DFT results

| Crystal | Space group | System | Functional | Harmonic vibrational heat capacity at T = 298 K using a machine-learning force field (MLFF) [J/(mol K)] |
|---|---|---|---|---|
| CsRb₂NaSe₂ | Cmcm, #63 | element: Cs | a learned potential, harmonic, at constant volume, on a structure that the potential relaxed and DFT didn't | 147.0 |